DFT (r2SCAN) run on Al₂O₈PV in #5 finished: magnetization M = 0.00 μB/atom
r2SCAN+rVV10 run on BaNi₃Zn₅ in #63 finished: magnetization M = 0.00 μB/atom